Within r²SCAN+U, LiMgZnCoMn2O8 in P212121 (element: Li) is found to have a mean binding energy E_b of the Li atoms of 4.93 eV, an average voltage for complete lithium deintercalation of 4.93 V, a (V_filled − V_empty)/V_empty for Li insertion of -0.3 %, an energy of the fully Li-extracted structure relative to competing phases of 72 meV/atom and a maximum lattice strain upon complete lithium deintercalation of 0.5 %.